Simulation summary

Formula & Space group & Functional & Remark & Result \\
\hline
SrSi2 & P4132 & MACE-MPA-0 (machine-learned potential) & - & volume of the unit cell 279.3 Å³; number of formula units Z 4; volume per atom 23.27 Å³ \\
AgBaAs & P6$_3$/mmc, No. 194 & DFT-PBE & - & volume of the unit cell 170.0 Å³; number of formula units Z 2 \\
Sr$_4$SeS$_5$ & Cm, No. 8 & OFR2 & - & volume of the unit cell 508.9 Å³; number of formula units Z 2 \\
Ti$_2$ZrN$_4$ & R$\bar{3}$m, No. 166 & DFT-r2SCAN & - & volume of the unit cell (hexagonal axes, Z = 3) 250.5 Å³ \\
SnHfCa$_2$O$_6$ & C2/m, No. 12 & DFT-r2SCAN & - & volume of the unit cell (Z = 2) 253.9 Å³ \\
Ag$_2$Cs$_2$BrCl$_5$ & I4mm, No. 107 & HSEsol & - & volume of the unit cell 572.4 Å³; number of formula units Z 2; volume per atom 28.62 Å³ \\
NiAs-type BaO & - & DFT-PBEsol & - & volume of the unit cell (4 atoms) 79.48 Å³; volume per atom 19.87 Å³ \\
MnGeP2 & I-42d & PBE0 & - & volume of the unit cell (16 atoms) 337.4 Å³; volume per atom 21.09 Å³ \\
KAgO2 & Cmcm & AM05 & - & volume of the unit cell 312.0 Å³; number of atoms in the cell 16 \\
CaYAgS3 & C2/m & SevenNet-l3i5 (machine-learned potential) & - & volume of the unit cell 535.3 Å³; number of formula units Z 4; volume per atom 22.30 Å³ \\
CdNiCoMn & F$\bar{4}$3m, No. 216 & DFT-PBEsol & - & volume of the unit cell (Z = 4) 204.7 Å³ \\
Nb$_2$CAs MAX phase & - & MACE-MPA-0 (machine-learned potential) & - & volume of the unit cell (Z = 2) 116.9 Å³ \\
Ni$_2$RuTiGe$_2$ & P4mm, No. 99 & PET-OMat-S (machine-learned potential) & - & volume of the unit cell (6 atoms) 82.14 Å³ \\
Gd$_2$CaB$_6$C$_3$ & R$\bar{3}$m, No. 166 & DFT-r2SCAN & - & volume of the unit cell (hexagonal axes, 36 atoms) 420.5 Å³; volume per atom 11.68 Å³ \\
pyrite-type NiS$_2$ & Pa$\bar{3}$, No. 205 & optB86b-vdW & - & volume of the unit cell 175.9 Å³; number of formula units Z 4 \\
MoW$_2$Se$_6$ & P$\bar{6}$2m, No. 189 & DFT-r2SCAN & - & volume of the unit cell (9 atoms) 216.1 Å³ \\
PdNi$_2$Si & Cmcm, No. 63 & DFT-r2SCAN & - & volume of the unit cell 193.0 Å³; number of atoms in the cell 16 \\
Al$_3$Cu$_3$Ru & R3m, No. 160 & HISS & - & volume of the unit cell (hexagonal axes, Z = 3) 285.8 Å³ \\
YSbSe4 & Pnma & r²SCAN+rVV10 & - & volume of the unit cell 598.6 Å³; number of formula units Z 4 \\
AlIn$_4$As$_3$Sb$_2$ & Imm2, No. 44 & DFT-r2SCAN & - & volume of the unit cell 597.1 Å³; number of formula units Z 2 \\
CrNb$_{31}$Ge$_{15}$B & Cm, No. 8 & DFT-PBEsol & - & volume of the unit cell (Z = 2) 1576 Å³ \\
SnSTe & F$\bar{4}$3m, No. 216 & CHGNet 0.3.0 (machine-learned potential) & - & volume of the unit cell 1541 Å³; number of formula units Z 16 \\
FeIr7 & Fm-3m & DFT-HSE06 & not the ground state & volume of the unit cell (32 atoms) 445.6 Å³ \\
NbScSr$_2$O$_6$ & P2$_1$/c, No. 14 & DFT-PBEsol & - & volume of the unit cell 257.9 Å³; number of atoms in the cell 20 \\